{"formula": "MgHgSn2P4", "sg": "I-4", "xc": "vdW-DF-cx", "unit cell volume [Å³]": 407.2, "number of formula units Z": 2}
{"formula": "RbKIF2", "sg": "I4/mmm", "xc": "r²SCAN+rVV10", "unit cell volume (Z = 4) [Å³]": 497.2}
{"formula": "Pt2Ni3B2", "sg": "No. 12", "xc": "r2SCAN", "unit cell volume (Z = 2) [Å³]": 146.5, "volume per atom [Å³]": 10.46}
{"formula": "Zr2ZnC", "sg": "R-3m", "xc": "PBEsol", "unit cell volume (hexagonal axes) [Å³]": 194.9, "number of atoms in the cell": 12, "volume per atom [Å³]": 16.24}
{"formula": "CaGa3", "sg": "No. 221", "xc": "LDA", "unit cell volume (4 atoms) [Å³]": 74.20}
{"formula": "WRe2S2Se4", "sg": "No. 8", "xc": "HSE06+D3(BJ)", "unit cell volume [Å³]": 329.1, "number of formula units Z": 2}
{"formula": "ZrV5Cr2", "sg": "No. 139", "xc": "PBEsol", "unit cell volume [Å³]": 214.3, "number of formula units Z": 2}
{"formula": "LuYAl2O6", "sg": "No. 26", "xc": "r2SCAN", "unit cell volume [Å³]": 201.0, "number of formula units Z": 2}
{"formula": "LuScTi2O7", "sg": "No. 5", "xc": "PBEsol", "unit cell volume (22 atoms) [Å³]": 296.5}
{"formula": "ZnSnS2", "sg": "No. 166", "xc": "WC", "unit cell volume (hexagonal axes) [Å³]": 237.7, "number of atoms in the cell": 12}
{"formula": "Dy3ScS4", "sg": "No. 123", "xc": "r2SCAN", "unit cell volume (8 atoms) [Å³]": 161.7, "volume per atom [Å³]": 20.21}
{"formula": "Sn3Ge7", "sg": "No. 160", "xc": "PBEsol", "unit cell volume (hexagonal axes) [Å³]": 788.6, "number of formula units Z": 3}
{"formula": "PbCl2-type barium bromide chloride", "sg": "No. 62", "xc": "r²SCAN+rVV10", "unit cell volume (Z = 4) [Å³]": 369.8}
{"formula": "3C-SiC", "sg": "F-43m", "xc": "vdW-DF-cx", "unit cell volume (Z = 4) [Å³]": 84.81, "volume per atom [Å³]": 10.60}
{"formula": "RbH2OF", "sg": "Pnma", "xc": "PBEsol", "unit cell volume (Z = 4) [Å³]": 276.3}
{"formula": "UPt6Sn", "sg": "P4/mmm", "xc": "r2SCAN", "unit cell volume (8 atoms) [Å³]": 137.0, "volume per atom [Å³]": 17.13}
{"formula": "Cs2SnF2I4", "sg": "I4/mmm", "xc": "PBEsol", "unit cell volume [Å³]": 706.5, "number of atoms in the cell": 18, "volume per atom [Å³]": 39.25}
{"formula": "InAl2Sb2As", "sg": "No. 156", "xc": "PW91", "unit cell volume (6 atoms) [Å³]": 181.0}
{"formula": "Pb2HfS4", "sg": "No. 55", "xc": "PBEsol", "unit cell volume (14 atoms) [Å³]": 334.4}
{"formula": "layered perovskite strontium orthotitanate", "xc": "PBEsol", "unit cell volume [Å³]": 188.1, "number of atoms in the cell": 14, "volume per atom [Å³]": 13.44}
{"formula": "Ba2Ca(O2)3", "sg": "No. 71", "xc": "r²SCAN+rVV10", "unit cell volume (18 atoms) [Å³]": 266.0}
{"formula": "Cu3InTe4", "sg": "No. 121", "xc": "r²SCAN+rVV10", "unit cell volume [Å³]": 431.7, "number of formula units Z": 2, "volume per atom [Å³]": 26.98}
{"formula": "AuAlS2", "sg": "No. 194", "xc": "r2SCAN", "unit cell volume [Å³]": 155.1, "number of atoms in the cell": 8}
{"formula": "BaZn2Ge2", "sg": "I4/mmm", "xc": "LDA", "unit cell volume [Å³]": 202.5, "number of formula units Z": 2}